PaCr$_{2}$CdO$_{8}$ [I-4m2] by r²SCAN+U → mean Bader basin volume (Cd) 13.3 Å³, mean Bader basin volume (Cr) 8.0 Å³, mean Bader basin volume (Pa) 14.9 Å³, mean Bader basin volume (O) 14.2 Å³
Zn$_{4}$RbP$_{3}$ [P4/mmm] by HSE06+SOC → undoped Seebeck coefficient (a, 600 K) -390 μV/K, undoped Seebeck coefficient (a, 900 K) -266 μV/K, undoped Seebeck coefficient (c, 900 K) 748 μV/K
YF$_{3}$ [Pm-3m] by GW (G0W0 from r²SCAN) → computed band gap 11.67 eV
RbBa2VF8 [P2/m] by DFT-HSE06 → computed band gap 3.70 eV
Ti4TaC4 [I4/m], (001) surface, ending in Ti4TaC4 over Ti4TaC4 by DFT-r2SCAN → surface energy 1.85 J/m2
Ga$_{3}$Tb [P6$_{3}$/mmc] by DFT-r2SCAN → unscreened plasma energy of free electrons 4.56 eV, least unscreened plasma energy over polarisations 3.53 eV, lowest plasmon 14.30 eV, plasmonic quality −ε1/ε2 at 633 nm 0.06, sunlight absorbed by an opaque piece 35 %, daylight through a 10 nm film 11 %
ZrCuNaSe$_{2}$S [Cmcm] by DFT-HSE06 → computed band gap 1.04 eV
triclinic V$_{2}$Mg$_{2}$O$_{7}$, vanadium self-interstitial by r²SCAN with HSE06 band edges (remark: further charges may be stable) → unpaired electrons (charge +5) 0.00, unpaired electrons (charge +4) 1, unpaired electrons (charge +3) 2, unpaired electrons (charge +2) 3
Li2TlNbO4 [I-42m] by SevenNet-l3i5 (machine-learned potential) → lowest optical phonon at the zone centre (negative if imaginary) 78.44 cm⁻¹
ScInTe3 [Cmc21], Te on In's site by r²SCAN+rVV10 with HSE06 band edges → transition level above valence band (+1/0) 0.42 eV, transition level below conduction band (+1/0) 0.74 eV, transition level above valence band (0/-1) 0.59 eV, transition level below conduction band (0/-1) 0.57 eV
V$_{2}$Ta$_{3}$N$_{5}$ [P-6m2] by DFT-r2SCAN → lattice constant a 2.873 Å, lattice constant c 13.91 Å
GaFe$_{15}$Ge$_{4}$ [R-3m] by DFT-r2SCAN → volume 11.9 Å³/atom
MoTi$_{2}$ZrGe$_{2}$ [P4mm] by PET-OMat-S (machine-learned potential) → lowest optical phonon at the zone centre (negative if imaginary) 92.74 cm⁻¹
Cs2NaErCl6 [Fm-3m], Cl vacancy by r²SCAN+rVV10 with HSE06 band edges → emission width at 300 K (hole capture at charge 0) 0.58 eV
Ca3Rh(CN)3 [P63/m], holes by r²SCAN+SOC (remark: The undoped crystal's own electrons and holes change the coefficient by 10 μV/K or more up to 10¹⁸ per cm³ at 600 K and up to 10¹⁹ at 900 K, and the second set's often at heavier doping and lower temperature too. Those values, of which some even have their sign reversed, hang on the gap, and on giving electrons and holes the same relaxation time. r2SCAN usually makes a gap too narrow. HSE06 gives these bands a gap of 1.29 eV) → Seebeck coefficient at 600 K (doping 1e+18 per cm³) 708 μV/K, Seebeck coefficient at 600 K (doping 1e+19 per cm³) 609 μV/K, Seebeck coefficient at 600 K (doping 1e+20 per cm³) 411 μV/K, Seebeck coefficient at 600 K (doping 1e+21 per cm³) 210 μV/K
Co$_{7}$Hf$_{2}$ [Fmmm] by DFT-r2SCAN → volume 12.8 Å³/atom
Sn$_{2}$Pd$_{4}$Sr [I4/mcm] by DFT-r2SCAN → quadrupole coupling size (Pd) 88.0 MHz, highest NQR line (Pd) 23.4 MHz, field gradient Vzz (Sn) 8.66 ×10²¹ V/m², field gradient's asymmetry (Sn) 0.88
HfBaSb$_{2}$O$_{8}$ [P-3m1] by DFT-PBEsol → lowest optical phonon at the zone centre (negative if imaginary) -72.18 cm⁻¹, mean electronic relative permittivity 3.639, long-wavelength refractive index (mean over directions) 1.908, birefringence (extraordinary less ordinary index) -0.050
AlRbS$_{3}$ [Cc] by r²SCAN+rVV10 → electron density of states mass 3.6 m_e, effective density of conduction states at 300 K 1.7e+20 per cm³, distance to the next conduction band 0.02 eV, hole mass 1.8 m_e, hole density of states mass 1.8 m_e, effective density of valence states at 300 K 6.2e+19 per cm³
Ba$_{2}$CaB$_{2}$O$_{6}$ [C2/m], La$_{Ba}$ by r²SCAN with HSE06 band edges → unpaired electrons (charge +1) 0.00, unpaired electrons (charge 0) 1
C$_{30}$H$_{16}$N$_{4}$ [P-1] by r²SCAN+rVV10 → electron density of states mass 3.3 m_e, effective density of conduction states at 300 K 1.5e+20 per cm³, distance to the next conduction band 2.25 eV, hole mass 3.6 m_e, hole density of states mass 4.7 m_e, effective density of valence states at 300 K 2.5e+20 per cm³
Al$_{2}$ZnS$_{4}$ [R-3m] by rVV10 (remark: without LO-TO splitting) → top optical phonon 561 cm-1
Ni$_{4}$NaP$_{3}$ [P4/mmm] by DFT-r2SCAN → interband ε2 (0.5 eV) 55, interband ε2 (0.75 eV) 29, interband ε2 (1 eV) 30, interband ε2 (1.25 eV) 23, interband ε2 (1.5 eV) 16, interband ε2 (2 eV) 8.0
orthorhombic BaCO$_{3}$ [Pnma], Li$_{i}$, in the growth limit that most favours this defect by r²SCAN with HSE06 band edges (remark: further charges may be stable) → formation energy with Fermi level at valence band top (charge +1) -2.95 eV